Task: estimate the DFT (r2SCAN) result for MgAgInGa [R3m].
Answer: computed band gap 0.00 eV

Task: estimate the SevenNet-0 (machine-learned potential) result for ScPt2Ga7 [I4/mmm] (remark: without LO-TO splitting).
Answer: highest phonon wavenumber at q = 0 (without LO–TO splitting) 185 cm⁻¹

Task: estimate the DFT (r2SCAN) result for orthorhombic Mo3V4Nb [Pmmm].
Answer: Re(ε) at 633 nm -0.71 and imaginary permittivity ε″ at 633 nm 30

Task: estimate the DFT (r2SCAN) result for orthorhombic manganese sulfide [Amm2].
Answer: Bader volume averaged over Mn sites 12.8 Å³ and Bader volume averaged over S sites 29.2 Å³

Task: estimate the DFT (r2SCAN) result for CaCu5-type Fe5Th.
Answer: Drude plasma frequency 4.08 eV, rms electron group velocity at E_F 3.74 ×10⁵ m/s, figure of merit ρ_0λ 12.5 ×10⁻¹⁶ Ω m², lowest plasma frequency ω_p 4.03 eV, largest principal value of ω_p 4.10 eV and figure of merit ρλ along the optimal transport axis 11.8 ×10⁻¹⁶ Ω m²

Q: What does DFT (r2SCAN) give for HfPd3In2 [Cmmm]?
A: The Im ε_inter at ħω = 3 eV is 11 and the Im ε_inter at ħω = 5 eV is 9.0.

Task: estimate the DFT (r2SCAN) result for the (10-11) surface plane of rhombohedral YbRbO2 [R-3m] (a half layer of Rb termination above O, from the bulk band edges).
Answer: CBM depth below vacuum 1.28 eV

Task: estimate the DFT (r2SCAN) result for trigonal AlCaLiH6 [P-31c].
Answer: electron density-of-states effective mass 0.62 m_e, conduction band effective density of states N_c at 300 K 1.2e+19 per cm³, E_CB2 − E_CB1 1.06 eV, m_h* 0.94 m_e, DOS effective mass m*_DOS (holes) 1.5 m_e and effective valence band density of states (300 K) 4.4e+19 per cm³